- chalcopyrite copper aluminum sulfide [No. 122], at 600 K: DFT-r2SCAN cubic forces at classical thermal displacements percent of harmonic 28, four phonon percent of heat carrying phonons scattering 27, tunnelling percent of conductivity 7
- Na3VO4·3H2O [No. 146], at 300 K: DFT-r2SCAN cubic forces at classical thermal displacements percent of harmonic 20, four phonon percent of heat carrying phonons scattering 14, tunnelling percent of conductivity 32
- MnRh2S4 [Fd-3m], at 300 K: DFT-r2SCAN cubic forces at classical thermal displacements percent of harmonic 15, four phonon percent of heat carrying phonons scattering 4, tunnelling percent of conductivity 1
- NaTbS2 [R-3m], at 300 K: DFT-r2SCAN cubic forces at classical thermal displacements percent of harmonic 20, four phonon percent of heat carrying phonons scattering 10, tunnelling percent of conductivity 2